Simulation summary

DFT-r2SCAN run on Mg3Au4Al2 [#12] finished: bulk modulus K = 93 GPa
PET-OMAD-S (machine-learned potential) run on ordered W0.75Mo0.25 [#123] finished: bulk modulus K = 287 GPa